Simulation summary

YAl<sub>3</sub>C<sub>3</sub> (P6<sub>3</sub>/mmc), conduction electrons by r²SCAN with spin–orbit coupling (remark: The undoped crystal's own electrons and holes change the coefficient by 10 μV/K or more up to 10¹⁸ per cm³ at 300 K, up to 10¹⁹ at 600 K and up to 10²⁰ at 900 K, and the second set's often at heavier doping and lower temperature too. Those values hang on the gap, and on giving electrons and holes the same relaxation time. r2SCAN usually makes a gap too narrow. HSE06 gives these bands a gap of 0.60 eV) => thermoelectric power at 600 K and a carrier density of 1e+18 cm⁻³ -107 uV/K, thermoelectric power at 600 K and a carrier density of 1e+19 cm⁻³ -262 uV/K, thermoelectric power at 600 K and a carrier density of 1e+20 cm⁻³ -184 uV/K, thermoelectric power at 600 K and a carrier density of 1e+21 cm⁻³ -61 uV/K
ilmenite silver metaantimonate, holes by HSE06 with spin–orbit coupling => thermoelectric power at 600 K and a carrier density of 1e+18 cm⁻³ 817 uV/K, thermoelectric power at 600 K and a carrier density of 1e+19 cm⁻³ 619 uV/K, thermoelectric power at 600 K and a carrier density of 1e+20 cm⁻³ 420 uV/K, thermoelectric power at 600 K and a carrier density of 1e+21 cm⁻³ 222 uV/K
ordered SrTe<sub>0.8</sub>Se<sub>0.2</sub> (I4/mmm), holes by r²SCAN with spin–orbit coupling => thermoelectric power at 600 K and a carrier density of 1e+18 cm⁻³ 542 uV/K, thermoelectric power at 600 K and a carrier density of 1e+19 cm⁻³ 346 uV/K, thermoelectric power at 600 K and a carrier density of 1e+20 cm⁻³ 166 uV/K, thermoelectric power at 600 K and a carrier density of 1e+21 cm⁻³ 54 uV/K
SrHfGeO<sub>5</sub> (C2/c), holes by r²SCAN with spin–orbit coupling => thermoelectric power at 600 K and a carrier density of 1e+18 cm⁻³ 739 uV/K, thermoelectric power at 600 K and a carrier density of 1e+19 cm⁻³ 541 uV/K, thermoelectric power at 600 K and a carrier density of 1e+20 cm⁻³ 342 uV/K, thermoelectric power at 600 K and a carrier density of 1e+21 cm⁻³ 141 uV/K
LiPrGe (P-62m), holes by HSE06 => thermoelectric power at 600 K and a carrier density of 1e+18 cm⁻³ -36 uV/K, thermoelectric power at 600 K and a carrier density of 1e+20 cm⁻³ 92 uV/K, thermoelectric power at 600 K and a carrier density of 1e+21 cm⁻³ 99 uV/K
Cu<sub>2</sub>MgSnTe<sub>4</sub> (I-4), conduction electrons by HSE06 with spin–orbit coupling => thermoelectric power at 600 K and a carrier density of 1e+18 cm⁻³ -469 uV/K, thermoelectric power at 600 K and a carrier density of 1e+19 cm⁻³ -298 uV/K, thermoelectric power at 600 K and a carrier density of 1e+20 cm⁻³ -134 uV/K, thermoelectric power at 600 K and a carrier density of 1e+21 cm⁻³ -60 uV/K
TmCuSn (P6<sub>3</sub>/mmc), conduction electrons by r²SCAN with spin–orbit coupling (remark: The undoped crystal's own electrons and holes change the coefficient by 10 μV/K or more up to 10²¹ per cm³ at 300 K, up to 10²¹ at 600 K and up to 10²¹ at 900 K, and the second set's often at heavier doping and lower temperature too. Those values hang on the overlap, and on giving electrons and holes the same relaxation time. r2SCAN can close a real gap. In the DFT code and without spin-orbit coupling, HSE06 gives these bands no gap) => thermoelectric power at 600 K and a carrier density of 1e+18 cm⁻³ -4 uV/K, thermoelectric power at 600 K and a carrier density of 1e+19 cm⁻³ -4 uV/K, thermoelectric power at 600 K and a carrier density of 1e+20 cm⁻³ -4 uV/K, thermoelectric power at 600 K and a carrier density of 1e+21 cm⁻³ -4 uV/K
Zn<sub>2</sub>GeSiAs<sub>4</sub> (I-42m), conduction electrons by r²SCAN with spin–orbit coupling (remark: The undoped crystal's own electrons and holes change the coefficient by 10 μV/K or more up to 10¹⁹ per cm³ at 300 K, up to 10¹⁹ at 600 K and up to 10²⁰ at 900 K, and the second set's often at heavier doping and lower temperature too. Those values hang on the overlap, and on giving electrons and holes the same relaxation time. r2SCAN can close a real gap. HSE06 gives these bands a gap of 0.35 eV) => thermoelectric power at 600 K and a carrier density of 1e+18 cm⁻³ -43 uV/K, thermoelectric power at 600 K and a carrier density of 1e+19 cm⁻³ -83 uV/K, thermoelectric power at 600 K and a carrier density of 1e+20 cm⁻³ -90 uV/K
PbFCl-type NdSeF, conduction electrons by HSE06 => thermoelectric power at 600 K and a carrier density of 1e+18 cm⁻³ -471 uV/K, thermoelectric power at 600 K and a carrier density of 1e+19 cm⁻³ -276 uV/K, thermoelectric power at 600 K and a carrier density of 1e+20 cm⁻³ -108 uV/K
β-KSiH3 (Pnma), holes by r²SCAN with spin–orbit coupling => thermoelectric power at 600 K and a carrier density of 1e+18 cm⁻³ 721 uV/K, thermoelectric power at 600 K and a carrier density of 1e+19 cm⁻³ 523 uV/K, thermoelectric power at 600 K and a carrier density of 1e+20 cm⁻³ 324 uV/K, thermoelectric power at 600 K and a carrier density of 1e+21 cm⁻³ 125 uV/K
LiPN<sub>2</sub> (I-42d), conduction electrons by HSE06 with spin–orbit coupling => thermoelectric power at 600 K and a carrier density of 1e+18 cm⁻³ -476 uV/K, thermoelectric power at 600 K and a carrier density of 1e+19 cm⁻³ -281 uV/K, thermoelectric power at 600 K and a carrier density of 1e+20 cm⁻³ -111 uV/K
RuBr3 (Pmmn), electrons by r²SCAN with spin–orbit coupling (remark: The undoped crystal's own electrons and holes change the coefficient by 10 μV/K or more up to 10¹⁹ per cm³ at 300 K, up to 10²⁰ at 600 K and up to 10²¹ at 900 K, and the second set's often at heavier doping and lower temperature too. Those values hang on the gap, and on giving electrons and holes the same relaxation time. r2SCAN usually makes a gap too narrow. HSE06 gives these bands a gap of 1.11 eV) => thermoelectric power at 600 K and a carrier density of 1e+18 cm⁻³ -118 uV/K, thermoelectric power at 600 K and a carrier density of 1e+19 cm⁻³ -121 uV/K, thermoelectric power at 600 K and a carrier density of 1e+20 cm⁻³ -144 uV/K, thermoelectric power at 600 K and a carrier density of 1e+21 cm⁻³ -112 uV/K
NiAs-type barium monoxide (P6<sub>3</sub>/mmc), conduction electrons by r²SCAN with spin–orbit coupling => thermoelectric power at 600 K and a carrier density of 1e+18 cm⁻³ -617 uV/K, thermoelectric power at 600 K and a carrier density of 1e+19 cm⁻³ -419 uV/K, thermoelectric power at 600 K and a carrier density of 1e+20 cm⁻³ -228 uV/K, thermoelectric power at 600 K and a carrier density of 1e+21 cm⁻³ -82 uV/K
C<sub>6</sub>H<sub>4</sub>N<sub>10</sub>S<sub>2</sub>Zn (C2/c), conduction electrons by HSE06 with spin–orbit coupling => thermoelectric power at 600 K and a carrier density of 1e+18 cm⁻³ -686 uV/K, thermoelectric power at 600 K and a carrier density of 1e+19 cm⁻³ -488 uV/K, thermoelectric power at 600 K and a carrier density of 1e+20 cm⁻³ -291 uV/K, thermoelectric power at 600 K and a carrier density of 1e+21 cm⁻³ -103 uV/K
alpha-gallium trifluoride, conduction electrons by HSE06 with spin–orbit coupling => thermoelectric power at 600 K and a carrier density of 1e+18 cm⁻³ -494 uV/K, thermoelectric power at 600 K and a carrier density of 1e+19 cm⁻³ -299 uV/K, thermoelectric power at 600 K and a carrier density of 1e+20 cm⁻³ -124 uV/K
BiAsSe<sub>3</sub> (R3m), holes by HSE06 with spin–orbit coupling => thermoelectric power at 600 K and a carrier density of 1e+18 cm⁻³ 472 uV/K, thermoelectric power at 600 K and a carrier density of 1e+19 cm⁻³ 424 uV/K, thermoelectric power at 600 K and a carrier density of 1e+20 cm⁻³ 242 uV/K, thermoelectric power at 600 K and a carrier density of 1e+21 cm⁻³ 85 uV/K
C<sub>2</sub>H<sub>8</sub>Li<sub>2</sub>N<sub>10</sub>O<sub>3</sub> (P-1), holes by HSE06 with spin–orbit coupling (remark: The holes are so heavy that they may hop rather than move in bands, which the calculation assumes) => thermoelectric power at 600 K and a carrier density of 1e+18 cm⁻³ 750 uV/K, thermoelectric power at 600 K and a carrier density of 1e+19 cm⁻³ 551 uV/K, thermoelectric power at 600 K and a carrier density of 1e+20 cm⁻³ 352 uV/K, thermoelectric power at 600 K and a carrier density of 1e+21 cm⁻³ 142 uV/K
Rb<sub>2</sub>U<sub>2</sub>O<sub>7</sub> (rubidium diuranate) (P2<sub>1</sub>/c), holes by HSE06 with spin–orbit coupling => thermoelectric power at 600 K and a carrier density of 1e+18 cm⁻³ 736 uV/K, thermoelectric power at 600 K and a carrier density of 1e+19 cm⁻³ 537 uV/K, thermoelectric power at 600 K and a carrier density of 1e+20 cm⁻³ 340 uV/K, thermoelectric power at 600 K and a carrier density of 1e+21 cm⁻³ 150 uV/K
SnGeS<sub>3</sub> (P2<sub>1</sub>/c), conduction electrons by r²SCAN with spin–orbit coupling => thermoelectric power at 600 K and a carrier density of 1e+18 cm⁻³ -678 uV/K, thermoelectric power at 600 K and a carrier density of 1e+19 cm⁻³ -480 uV/K, thermoelectric power at 600 K and a carrier density of 1e+20 cm⁻³ -289 uV/K, thermoelectric power at 600 K and a carrier density of 1e+21 cm⁻³ -121 uV/K
Cu2ZnSiS4 (Pc), holes by r²SCAN with spin–orbit coupling => thermoelectric power at 600 K and a carrier density of 1e+18 cm⁻³ 718 uV/K, thermoelectric power at 600 K and a carrier density of 1e+19 cm⁻³ 520 uV/K, thermoelectric power at 600 K and a carrier density of 1e+20 cm⁻³ 326 uV/K, thermoelectric power at 600 K and a carrier density of 1e+21 cm⁻³ 152 uV/K
Li<sub>3</sub>IrH<sub>6</sub> (Pnma), conduction electrons by r²SCAN with spin–orbit coupling => thermoelectric power at 600 K and a carrier density of 1e+18 cm⁻³ -567 uV/K, thermoelectric power at 600 K and a carrier density of 1e+19 cm⁻³ -369 uV/K, thermoelectric power at 600 K and a carrier density of 1e+20 cm⁻³ -182 uV/K, thermoelectric power at 600 K and a carrier density of 1e+21 cm⁻³ -55 uV/K
stannite Ag<sub>2</sub>CdGeSe<sub>4</sub>, holes by r²SCAN with spin–orbit coupling (remark: The undoped crystal's own electrons and holes change the coefficient by 10 μV/K or more up to 10¹⁹ per cm³ at 600 K and up to 10²⁰ at 900 K, and the second set's often at heavier doping and lower temperature too. Those values, of which some even have their sign reversed, hang on the gap, and on giving electrons and holes the same relaxation time. r2SCAN usually makes a gap too narrow. HSE06 gives these bands a gap of 0.81 eV) => thermoelectric power at 600 K and a carrier density of 1e+18 cm⁻³ -85 uV/K, thermoelectric power at 600 K and a carrier density of 1e+19 cm⁻³ 394 uV/K, thermoelectric power at 600 K and a carrier density of 1e+20 cm⁻³ 273 uV/K, thermoelectric power at 600 K and a carrier density of 1e+21 cm⁻³ 128 uV/K
Sb<sub>4</sub>Se<sub>3</sub> (R-3m), holes by r²SCAN with spin–orbit coupling (remark: The undoped crystal's own electrons and holes change the coefficient by 10 μV/K or more up to 10²⁰ per cm³ at 300 K, up to 10²⁰ at 600 K and up to 10²⁰ at 900 K, and the second set's often at heavier doping and lower temperature too. Those values, of which some even have their sign reversed, hang on the overlap, and on giving electrons and holes the same relaxation time. r2SCAN can close a real gap. HSE06 gives these bands no gap) => thermoelectric power at 600 K and a carrier density of 1e+18 cm⁻³ 26 uV/K, thermoelectric power at 600 K and a carrier density of 1e+19 cm⁻³ 27 uV/K, thermoelectric power at 600 K and a carrier density of 1e+20 cm⁻³ 22 uV/K, thermoelectric power at 600 K and a carrier density of 1e+21 cm⁻³ 7 uV/K
MgBe<sub>2</sub>S<sub>3</sub> (Cc), holes by HSE06 with spin–orbit coupling => thermoelectric power at 600 K and a carrier density of 1e+18 cm⁻³ 690 uV/K, thermoelectric power at 600 K and a carrier density of 1e+19 cm⁻³ 492 uV/K, thermoelectric power at 600 K and a carrier density of 1e+20 cm⁻³ 302 uV/K, thermoelectric power at 600 K and a carrier density of 1e+21 cm⁻³ 139 uV/K
CaZrO<sub>3</sub> (calcium zirconium oxide) (R3c), conduction electrons by HSE06 with spin–orbit coupling => thermoelectric power at 600 K and a carrier density of 1e+18 cm⁻³ -747 uV/K, thermoelectric power at 600 K and a carrier density of 1e+19 cm⁻³ -549 uV/K, thermoelectric power at 600 K and a carrier density of 1e+20 cm⁻³ -353 uV/K, thermoelectric power at 600 K and a carrier density of 1e+21 cm⁻³ -177 uV/K
Cs<sub>2</sub>P<sub>3</sub> (Fmmm), conduction electrons by r²SCAN with spin–orbit coupling (remark: The undoped crystal's own electrons and holes change the coefficient by 10 μV/K or more up to 10¹⁸ per cm³ at 900 K, and the second set's often at heavier doping and lower temperature too. Those values hang on the gap, and on giving electrons and holes the same relaxation time. r2SCAN usually makes a gap too narrow. HSE06 gives these bands a gap of 1.37 eV) => thermoelectric power at 600 K and a carrier density of 1e+18 cm⁻³ -611 uV/K, thermoelectric power at 600 K and a carrier density of 1e+19 cm⁻³ -414 uV/K, thermoelectric power at 600 K and a carrier density of 1e+20 cm⁻³ -229 uV/K, thermoelectric power at 600 K and a carrier density of 1e+21 cm⁻³ -79 uV/K
NaTbS<sub>2</sub> (R-3m), conduction electrons by HSE06 => thermoelectric power at 600 K and a carrier density of 1e+18 cm⁻³ -619 uV/K, thermoelectric power at 600 K and a carrier density of 1e+19 cm⁻³ -421 uV/K, thermoelectric power at 600 K and a carrier density of 1e+20 cm⁻³ -229 uV/K, thermoelectric power at 600 K and a carrier density of 1e+21 cm⁻³ -80 uV/K
Cu<sub>2</sub>HgSiTe<sub>3</sub>S (Cm), holes by r²SCAN with spin–orbit coupling (remark: The undoped crystal's own electrons and holes change the coefficient by 10 μV/K or more up to 10¹⁸ per cm³ at 300 K, up to 10¹⁹ at 600 K and up to 10²⁰ at 900 K, and the second set's often at heavier doping and lower temperature too. Those values, of which some even have their sign reversed, hang on the gap, and on giving electrons and holes the same relaxation time. r2SCAN usually makes a gap too narrow. HSE06 gives these bands a gap of 0.70 eV) => thermoelectric power at 600 K and a carrier density of 1e+18 cm⁻³ -20 uV/K, thermoelectric power at 600 K and a carrier density of 1e+19 cm⁻³ 243 uV/K, thermoelectric power at 600 K and a carrier density of 1e+20 cm⁻³ 172 uV/K, thermoelectric power at 600 K and a carrier density of 1e+21 cm⁻³ 89 uV/K
ordered Bi<sub>2</sub>Te<sub>0.5</sub>S<sub>2.5</sub> (C2/m), holes by HSE06 with spin–orbit coupling => thermoelectric power at 600 K and a carrier density of 1e+18 cm⁻³ -79 uV/K, thermoelectric power at 600 K and a carrier density of 1e+19 cm⁻³ 336 uV/K, thermoelectric power at 600 K and a carrier density of 1e+20 cm⁻³ 222 uV/K, thermoelectric power at 600 K and a carrier density of 1e+21 cm⁻³ 76 uV/K
NiSi<sub>64</sub> (P-43m), holes by r²SCAN with spin–orbit coupling (remark: The undoped crystal's own electrons and holes change the coefficient by 10 μV/K or more up to 10¹⁸ per cm³ at 600 K and up to 10¹⁹ at 900 K, and the second set's often at heavier doping and lower temperature too. Those values, of which some even have their sign reversed, hang on the gap, and on giving electrons and holes the same relaxation time. HSE06 gives these bands a gap of 0.98 eV) => thermoelectric power at 600 K and a carrier density of 1e+18 cm⁻³ 463 uV/K, thermoelectric power at 600 K and a carrier density of 1e+19 cm⁻³ 440 uV/K, thermoelectric power at 600 K and a carrier density of 1e+20 cm⁻³ 244 uV/K, thermoelectric power at 600 K and a carrier density of 1e+21 cm⁻³ 48 uV/K
BaGe2As2 (P42mc), electrons by r²SCAN with spin–orbit coupling (remark: The undoped crystal's own electrons and holes change the coefficient by 10 μV/K or more up to 10¹⁸ per cm³ at 600 K and up to 10¹⁹ at 900 K, and the second set's often at heavier doping and lower temperature too. Those values hang on the gap, and on giving electrons and holes the same relaxation time. r2SCAN usually makes a gap too narrow. HSE06 gives these bands a gap of 0.69 eV) => thermoelectric power at 600 K and a carrier density of 1e+18 cm⁻³ -387 uV/K, thermoelectric power at 600 K and a carrier density of 1e+19 cm⁻³ -374 uV/K, thermoelectric power at 600 K and a carrier density of 1e+20 cm⁻³ -194 uV/K, thermoelectric power at 600 K and a carrier density of 1e+21 cm⁻³ -57 uV/K
ordered ZnSe<sub>0.2</sub>S<sub>0.8</sub> (I-4m2), holes by HSE06 with spin–orbit coupling => thermoelectric power at 600 K and a carrier density of 1e+18 cm⁻³ 646 uV/K, thermoelectric power at 600 K and a carrier density of 1e+19 cm⁻³ 450 uV/K, thermoelectric power at 600 K and a carrier density of 1e+20 cm⁻³ 265 uV/K, thermoelectric power at 600 K and a carrier density of 1e+21 cm⁻³ 116 uV/K